| crystal | functional | log10 of the holes per cm³ | acceptor level [eV] | supersaturation [eV] |
|---|---|---|---|---|
| WS2 grown at 900 °C (anion share 0.8) with Nb at a doping level of 10^17 cm⁻³ | r2SCAN | 16.80 | 0.110 | -1.53 |